Simulation summary

Compound, Theory, Separation between the metal and substrate slabs [angstrom]
Ta(110) on SnO2-ended BaSnO3(001) (cubic perovskite structure), r2SCAN+rVV10, 1.87
Rh(111)–fluorite-type CdF2(110) interface, r2SCAN+rVV10, 2.26